According to PBEsol+DMFT, Sc<sub>2</sub>IrCo (space group No. 123) (P4/mmm configuration, 67% heteroatomic pairs) has an electronic heat capacity coefficient γ of 5.904 mJ/(mol K²). According to PBEsol+DMFT, IrCoPb<sub>2</sub> (space group No. 123) has an electronic heat capacity coefficient γ of 64.60 mJ/(mol K²). At the r2SCAN meta-GGA level, Mg<sub>4</sub>IrPd<sub>2</sub> (space group No. 166) shows an energy above hull of 96 meV/atom, a cohesive energy of 3.64 eV/atom, a states at Fermi level of 0.32 per eV per atom, an unenhanced Sommerfeld coefficient of 5.25 mJ/(mol K²), a density of 6.87 g/cm³ and a formation energy with spin-orbit coupling of -0.465 eV/atom. At the PBEsol+DMFT level, ZrTi<sub>3</sub>Te<sub>8</sub> (space group No. 166) ([1-100] axis strained uniaxially by -1%) shows an electronic heat capacity coefficient γ of 9.32 mJ/(mol K²). According to r2SCAN+rVV10, Cu<sub>2</sub>InAlTe<sub>4</sub> (space group No. 82) has an isochoric heat capacity (50 K) of 83.2 J/(mol K), an isochoric heat capacity (100 K) of 142.4 J/(mol K), an isochoric heat capacity (200 K) of 180.0 J/(mol K), an isochoric heat capacity (298 K) of 190.4 J/(mol K), an isochoric heat capacity (600 K) of 196.8 J/(mol K) and an isochoric heat capacity (1000 K) of 198.4 J/(mol K). At the PBEsol+DMFT level, a sheet of VP<sub>2</sub>S<sub>6</sub> (space group No. 146) (1-layer) shows an electronic heat capacity coefficient γ of 88.920 mJ/(mol K²). According to r2SCAN meta-GGA, InGaF<sub>6</sub> (space group No. 148) has an isochoric heat capacity (50 K) of 31.2 J/(mol K), an isochoric heat capacity (100 K) of 79.2 J/(mol K), an isochoric heat capacity (200 K) of 139.2 J/(mol K), an isochoric heat capacity (298 K) of 165.6 J/(mol K), an isochoric heat capacity (600 K) of 189.6 J/(mol K) and an isochoric heat capacity (1000 K) of 196.0 J/(mol K). According to r2SCAN meta-GGA, LaTi2Zn9 (space group R-3m) has an energy above hull of 31 meV/atom, a cohesive energy of 2.50 eV/atom, a states at Fermi level of 0.36 per eV per atom, an unenhanced Sommerfeld coefficient of 10.2 mJ/(mol K²) and a density of 7.02 g/cm³. According to r2SCAN meta-GGA, Fe<sub>2</sub>Pd<sub>8</sub>Au (space group No. 71) has an energy above hull of 67 meV/atom, a cohesive energy of 4.22 eV/atom, a states at Fermi level of 0.46 per eV per atom, an unenhanced Sommerfeld coefficient of 12.1 mJ/(mol K²), a density of 11.48 g/cm³ and a formation energy with spin-orbit coupling of -0.083 eV/atom. According to r2SCAN meta-GGA, Cu<sub>8</sub>Zn<sub>2</sub>Ga (space group No. 12) has an energy above hull of 8 meV/atom, a cohesive energy of 3.44 eV/atom, a states at Fermi level of 0.27 per eV per atom, an unenhanced Sommerfeld coefficient of 7.2 mJ/(mol K²) and a density of 8.88 g/cm³. According to r2SCAN meta-GGA, Ba<sub>3</sub>Ag<sub>2</sub>In<sub>3</sub> (space group No. 12) has an energy above hull of 78 meV/atom, a cohesive energy of 2.80 eV/atom, a states at Fermi level of 0.65 per eV per atom, an unenhanced Sommerfeld coefficient of 12.24 mJ/(mol K²) and a density of 5.96 g/cm³. At the PBEsol+DMFT level, VCrTi2Ta2C6 (space group C2) shows an electronic heat capacity coefficient γ of 18.96 mJ/(mol K²). At the r2SCAN meta-GGA level, Sc<sub>2</sub>NiGa<sub>5</sub> (space group No. 139) shows an energy above hull of 113 meV/atom, a cohesive energy of 3.86 eV/atom, a states at Fermi level of 0.35 per eV per atom, an unenhanced Sommerfeld coefficient of 6.64 mJ/(mol K²) and a density of 6.47 g/cm³. At the PBEsol+DMFT level, VTe<sub>3</sub> (space group No. 63) (under 1 GPa pressure) shows an electronic heat capacity coefficient γ of 5.808 mJ/(mol K²). At the r2SCAN+rVV10 level, BaO-HfO<sub>2</sub>-ZrO<sub>2</sub> glass (molar ratio 40:30:30) (remark: a learned potential made the glass) shows a vibrational entropy at 300 K of 2.93 k_B per atom and a zero-point energy of 57.8 meV/atom. According to r2SCAN meta-GGA, Ti<sub>5</sub>Co<sub>6</sub>Cu (space group No. 71) has an energy above hull of 25 meV/atom, a cohesive energy of 4.95 eV/atom, a states at Fermi level of 0.40 per eV per atom, an unenhanced Sommerfeld coefficient of 11.4 mJ/(mol K²) and a density of 7.11 g/cm³.